First-principles data

Compound	Space group	Case	Theory	Result
Na₂PaS₆U	#14	-	r2SCAN shifted to the HSE06 gap	refractive index at 589 nm (at 5° from a) 2.91; refractive index at 589 nm (nearly perpendicular to the ab plane) 2.98; refractive index at 589 nm (along b) 2.99
Mn2PtPdNi2	P4/mmm	at 4 GPa	MS1	magnetic moment 1.67 μB/atom
HfLa₂O₅	#15	holes	HSE06+SOC	Seebeck coefficient at 600 K (doping 1e+18 per cm³) 790 μV/K; Seebeck coefficient at 600 K (doping 1e+19 per cm³) 592 μV/K; Seebeck coefficient at 600 K (doping 1e+20 per cm³) 393 μV/K; Seebeck coefficient at 600 K (doping 1e+21 per cm³) 196 μV/K
In2Te2Se	Cc	-	r2SCAN+rVV10	vibrational free energy (50 K) 19 meV/atom; vibrational free energy (100 K) 11 meV/atom; vibrational free energy (200 K) -19 meV/atom; vibrational free energy (298 K) -61 meV/atom; vibrational free energy (600 K) -232 meV/atom; vibrational free energy (1000 K) -520 meV/atom
YbFCl	P4/nmm	at 6 GPa	HSE06+BSE	median energy of the optical transitions 10.31 eV
Sr3Ru2O7	I4/mmm	-	r²SCAN	formation energy -2.23 eV/atom
PdSbZr	#62	neutral palladium monovacancy, 24 atoms per supercell	r²SCAN	mean outward shift of the defect site's first shell of neighbours -0.150 Å; largest shift of a host atom 0.198 Å
scheelite zirconium germanate	-	electron transport	r2SCAN+SOC	Seebeck coefficient at 600 K (doping 1e+18 per cm³) -742 μV/K; Seebeck coefficient at 600 K (doping 1e+19 per cm³) -543 μV/K; Seebeck coefficient at 600 K (doping 1e+20 per cm³) -346 μV/K; Seebeck coefficient at 600 K (doping 1e+21 per cm³) -155 μV/K